Computed values

* Ba₃TeSe₂ (#164), 300 K: r²SCAN+rVV10 lattice thermal conductivity κL of an individual 100 nm crystallite along the a axis 3.7 W m-1 K-1, b-axis κph within one 100 nm crystallite 3.7 W m-1 K-1, lattice thermal conductivity along the c axis within a single 100 nm grain 3.9 W m-1 K-1
* 2H-CuInO2 (P63/mmc): r²SCAN electron Fröhlich coupling constant 0.852, electron-polaron binding energy Eb 52 meV, electron polaron mass 0.59 m_e, Fröhlich α (holes) 2.28, hole polaron binding energy 144 meV